KTlMnCl4 in P2_1/m | r2SCAN+U+rVV10 shifted to the HSE06 gap | n(0): 1.77 | electronic contribution to the dielectric constant: 3.14 | n at 589 nm: 1.81 | Δn (long-wavelength limit): 0.042 | Δn at 589 nm: 0.047 | V_d: 30